Simulation summary

## Mo$_{3}$Ni [Pm$\bar{3}$m, no. 221]
SevenNet-0 (machine-learned potential) results
unit-cell volume (Z = 1): 59.00 Å³

## Rb$_{5}$V$_{3}$O$_{10}$ [P4$_{1}$2$_{1}$2, no. 92]
r2SCAN+U results
volume of the unit cell: 1380 Å³
number of atoms in the cell: 72